Simulation summary

Formula & Symmetry & Case & Functional & Surface formation energy [J m-2] \\
\hline
rhombohedral Sr$_3$V$_2$O$_8$ & R$\bar{3}$m, no. 166 & (01$\bar{1}$5) slab, O-terminated, with 2 O beneath & DFT-r2SCAN & 0.73 \\